Computed values

According to r2SCAN+rVV10, Bi4TeS5 in Pmn21 has a cell volume of 1081 Å³ and a number of formula units Z of 4.